Computed values

r2SCAN with HSE06 band edges run on InGa7N8 (space group Cm), interstitial N finished: (3+/2+) thermodynamic transition level below the conduction band edge = 2.61 eV, (0/-) thermodynamic transition level above the valence band edge = 2.44 eV, (0/-) thermodynamic transition level below the conduction band edge = 0.26 eV
r2SCAN with HSE06 band edges run on Li₂O (space group Fm3̄m), copper atom occupying a lithium lattice site finished: (2+/+) thermodynamic transition level below the conduction band edge = 6.42 eV, (+/0) thermodynamic transition level above the valence band edge = 1.85 eV, (+/0) thermodynamic transition level below the conduction band edge = 4.80 eV, (0/-) thermodynamic transition level above the valence band edge = 6.64 eV
r2SCAN with HSE06 band edges run on beta-Zn₂P₂O₇, carbon atom occupying an oxygen lattice site, 2c (0, 0, 0.5) finished: (2+/+) thermodynamic transition level below the conduction band edge = 4.82 eV, (-/2-) thermodynamic transition level above the valence band edge = 3.38 eV, (-/2-) thermodynamic transition level below the conduction band edge = 2.56 eV
HSE06 run on ZnIn2TeSe3 (space group P1), Zn vacancy finished: (2+/0) thermodynamic transition level below the conduction band edge = 1.59 eV, (0/-) thermodynamic transition level above the valence band edge = 0.58 eV, (0/-) thermodynamic transition level below the conduction band edge = 1.08 eV, (-/2-) thermodynamic transition level above the valence band edge = 0.87 eV, (-/2-) thermodynamic transition level below the conduction band edge = 0.79 eV
HSE06 run on MoWS₄ (space group Cmm2), molybdenum self-interstitial finished: (2+/+) thermodynamic transition level below the conduction band edge = 1.20 eV, (+/0) thermodynamic transition level above the valence band edge = 1.06 eV, (+/0) thermodynamic transition level below the conduction band edge = 0.47 eV, (0/-) thermodynamic transition level above the valence band edge = 1.49 eV, (0/-) thermodynamic transition level below the conduction band edge = 0.04 eV
r2SCAN+rVV10 with HSE06 band edges run on Ca₅BaTe₆ (space group C2/m), lanthanum atom occupying a calcium lattice site, on the 4g position, fractional coordinates 0, 0.33, 0 (remark: further charges may be stable) finished: (+/0) thermodynamic transition level below the conduction band edge = 0.04 eV
r2SCAN with HSE06 band edges run on Al₂GaN₃ (space group Cc), nitrogen self-interstitial (remark: further charges may be stable) finished: (3+/2+) thermodynamic transition level below the conduction band edge = 4.43 eV, (2+/+) thermodynamic transition level above the valence band edge = 0.55 eV, (2+/+) thermodynamic transition level below the conduction band edge = 4.01 eV, (+/0) thermodynamic transition level above the valence band edge = 2.28 eV, (+/0) thermodynamic transition level below the conduction band edge = 2.28 eV
r2SCAN with HSE06 band edges run on CsSm(CO3)2 (space group C2/c), N on O's site, site 8f at 0.09 0.38 0.1 (remark: 4f levels left out) finished: (+/0) thermodynamic transition level below the conduction band edge = 5.61 eV, (0/-) thermodynamic transition level above the valence band edge = 2.74 eV, (0/-) thermodynamic transition level below the conduction band edge = 3.31 eV
r2SCAN with HSE06 band edges run on LiNbO3-type TaLiO₃, oxygen self-interstitial finished: (4+/3+) thermodynamic transition level below the conduction band edge = 5.09 eV, (3+/2+) thermodynamic transition level above the valence band edge = 0.83 eV, (3+/2+) thermodynamic transition level below the conduction band edge = 4.56 eV, (2+/+) thermodynamic transition level above the valence band edge = 1.40 eV, (2+/+) thermodynamic transition level below the conduction band edge = 3.99 eV
r2SCAN+rVV10 with HSE06 band edges run on MgCd2Te3 (space group Cc), interstitial Cd (remark: further charges may be stable) finished: (2+/+) thermodynamic transition level below the conduction band edge = 0.60 eV, (+/0) thermodynamic transition level above the valence band edge = 1.72 eV, (+/0) thermodynamic transition level below the conduction band edge = 0.43 eV
DD-RSH-CAM run on brannerite-type V₂ZnO₆, molybdenum atom occupying a vanadium lattice site (remark: further charges may be stable) finished: (+/0) thermodynamic transition level below the conduction band edge = 2.44 eV
r2SCAN with HSE06 band edges run on Li₄SeO₅ (space group C2/c), copper atom occupying a lithium lattice site, Wyckoff position 8f (0.11, 0.17, 0.44) finished: (2+/+) thermodynamic transition level below the conduction band edge = 4.01 eV, (+/0) thermodynamic transition level above the valence band edge = 2.51 eV, (+/0) thermodynamic transition level below the conduction band edge = 2.30 eV, (0/2-) thermodynamic transition level above the valence band edge = 4.23 eV, (0/2-) thermodynamic transition level below the conduction band edge = 0.58 eV